| compound | space group | theory | remark | result |
|---|---|---|---|---|
| CuSc5S8 | #216 | r2SCAN + spin-orbit coupling | The undoped crystal's own electrons and holes change the coefficient by 10 μV/K or more up to 10¹⁸ per cm³ at 900 K, and the second set's often at heavier doping and lower temperature too. Those values hang on the gap, and on giving electrons and holes the same relaxation time. r2SCAN usually makes a gap too narrow. HSE06 gives these bands a gap of 2.09 eV | undoped Seebeck coefficient at 600 K in the density-of-states scattering model -1008 μV/K; undoped Seebeck coefficient at 900 K in the density-of-states scattering model -695 μV/K |
| MgAl4GeN6 | #4 | HSE06 hybrid DFT | - | calculated smallest direct band-gap energy Eg,dir 4.89 eV; calculated fundamental gap including spin–orbit effects 4.89 eV |